First-principles data

- CdSnSbAs (Cc): r2SCAN + SOC (remark: The undoped crystal's own electrons and holes change the coefficient by 10 μV/K or more up to 10¹⁹ per cm³ at 300 K, up to 10¹⁹ at 600 K and up to 10²⁰ at 900 K, and the second set's often at heavier doping and lower temperature too. Those values, of which some even have their sign reversed, hang on the gap, and on giving electrons and holes the same relaxation time. r2SCAN usually makes a gap too narrow. HSE06 gives these bands a gap of 0.09 eV) intrinsic Seebeck coefficient at 300 K with DOS scattering -111 μV/K, intrinsic Seebeck coefficient at 600 K with DOS scattering -69 μV/K, intrinsic Seebeck coefficient at 900 K with DOS scattering -52 μV/K
- K2ZnSnF6 (R-3), Mössbauer hyperfine parameters of 119Sn: r2SCAN tin isomer shift referenced to SnO2 or CaSnO3 4.47 mm/s, Sn quadrupole splitting -0.19 mm/s, Vzz(Sn) 2.25 ×10²¹ V/m², asymmetry parameter η of the Sn EFG tensor 0.00
- BaIn2P2 (R-3m): r2SCAN (remark: without LO-TO splitting) maximum zone-center phonon frequency (no LO-TO splitting) 267 1/cm
- AcPdAs (P6_3/mmc): r2SCAN volume 24 Å³/atom
- LiMn3CrO8 (R3m): HSE06 computed band gap Eg 2.6 eV
- Li4RuSbO6 (C2): r2SCAN antiferromagnetic ordering temperature 24 K, mean-field estimate of the ordering temperature 36 K, Curie-Weiss temperature θCW 28 K, bandwidth of the spin-wave dispersion 35 meV, maximum spin wave speed c_max 4.1 km s⁻¹, slowest magnon speed 1.3 km s⁻¹
- SrPd3O4 (Pm-3n): r2SCAN vibrational free energy at 50 K 58 meV/atom, vibrational free energy at 100 K 57 meV/atom, vibrational free energy at 200 K 47 meV/atom, vibrational free energy at 298 K 29 meV/atom, vibrational free energy at 600 K -64 meV/atom, vibrational free energy at 1000 K -243 meV/atom
- TiAg2In (P4mm): MS1 mean density of states in a window of roughly ±0.2 eV centred on EF 0.650 states/eV per atom, average electron speed at the Fermi level 3.899 10⁵ m/s